- Rb2LiRh3F12 in #166: HSE06 hybrid DFT calculated band gap Eg 3.58 eV
- anatase HfO2: G0W0 with spin-orbit coupling calculated band gap Eg 6.89 eV [experimental value: HfO2 (monoclinic, P21/c): band gap = 6.0 eV (approximate)]
- C15H15N3O5Zn in #2: HSE06 hybrid DFT calculated band gap Eg 4.00 eV
- Cs3Ho2Br9 in #167: HSE06 hybrid DFT (remark: 4f levels left out) calculated band gap Eg 5.21 eV
- BSH in P21/m, on the lattice of BSF: DD-PBE0 calculated band gap Eg 5.85 eV
- Mg2ScTi3S8 in #166: HSE06 hybrid DFT calculated band gap Eg 1.45 eV
- C6H4O4N2·2H2O in #2: HSE06 hybrid DFT calculated band gap Eg 3.91 eV
- N2O4 in P21/c: HSE06 hybrid DFT calculated band gap Eg 4.21 eV
- BaSrIn in #216: HISS calculated band gap Eg 0.00 eV
- Ba8Sn3GeP8 in #1: vdW-DF calculated band gap Eg 0.56 eV
- Pd2CuGa in P4/mmm, +1.6% biaxial strain in the (001) plane, other dimensions held: r2SCAN meta-GGA calculated band gap Eg 0.00 eV
- RbMnThS3 in #63: HSE06 hybrid DFT calculated band gap Eg 0.00 eV
- NbGaF6 in #149, +1.6% (0001) biaxial strain, out-of-plane dimension fixed: r2SCAN meta-GGA (remark: doubtful: it relaxed to a cell whose proportions differ from the given one's by over 8%) calculated band gap Eg 3.62 eV
- Y2Ni4AlSi3 in #115, biaxially strained by -1.6% in the (001) plane: DFT (PBEsol) calculated band gap Eg 0.00 eV
- Li4SrAs2 in #166: M11 calculated band gap Eg 5.67 eV
- Ru2O3 in #15: DFT (PBEsol) calculated band gap Eg 0.00 eV